r²SCAN+U predicts that CuNb2O6 [C2] has a mean atoms-in-molecules (AIM) charge on Cu of 1.31 e, a mean atoms-in-molecules (AIM) charge on Nb of 2.88 e and a mean atoms-in-molecules (AIM) charge on O of -1.18 e.